MACE-MPA-0+D3(BJ) (machine-learned potential) run on Na2AcLuS4 (P2/m) finished: unit cell volume = 184.9 Å³, number of atoms in the cell = 8
GGA-PBE run on RbCl (Pm-3m) finished: volume of the conventional unit cell = 63.73 Å³, number of formula units Z = 1, volume per atom = 31.87 Å³
r2SCAN+U run on Cu3CdO4 (Pm-3n) finished: unit cell volume = 171.0 Å³, number of atoms in the cell = 16, volume per atom = 10.69 Å³
SOGGA run on MgTa2S4 (Pnnm) finished: unit cell volume (Z = 2) = 242.7 Å³
MACE-MPA-0+D3(BJ) (machine-learned potential) run on HfZr2SnO8 (C222) finished: volume of the unit cell (Z = 2) = 345.8 Å³
GGA-PBEsol run on SnSiGeO6 (P1) finished: unit cell volume (Z = 1) = 129.6 Å³
MS-PBEl run on Hf6MoSi (Pm-3) finished: cell volume V (8 atoms) = 155.9 Å³
r²SCAN run on HfSc5Rh4In6 (Amm2) finished: volume of the unit cell (32 atoms) = 631.7 Å³
SevenNet-0 (machine-learned potential) run on Ba2Sr2BiSb (Imm2) finished: volume of the unit cell = 509.1 Å³, number of atoms in the cell = 12, volume per atom = 42.42 Å³
SevenNet-0 (machine-learned potential) run on ScAlN2 (P3m1) finished: cell volume = 50.10 Å³, number of atoms in the cell = 4, volume per atom = 12.53 Å³
SCAN run on CuPt-ordered Ga2PAs finished: volume of the unit cell (hexagonal axes) = 257.4 Å³, number of formula units Z = 3
MS2 run on Cd3Hg2Te5 (I-4m2) finished: volume of the conventional unit cell (20 atoms) = 689.6 Å³
GGA-PBEsol run on B2 YIr (Pm-3m) finished: cell volume = 38.74 Å³, number of formula units Z = 1
LDA run on γ-GeTe finished: volume of the conventional unit cell = 210.8 Å³, number of formula units Z = 4
PBE0 run on Y-124 (Ba2YCu4O8) finished: unit cell volume (30 atoms) = 407.4 Å³
GGA-PBEsol run on RbLi3S2 (C2/m) finished: cell volume V = 487.7 Å³, number of formula units Z = 4